formula; symmetry; theory; result
tetragonal Rh₅Ru; P4/mmm; rSCAN; unit cell volume (Z = 1) 82.18 Å³
tetragonal Pd₃Pt₄Si; I4/mmm; HSE; "unit cell volume 233.6 Å³; number of atoms in the cell 16; volume per atom 14.60 Å³"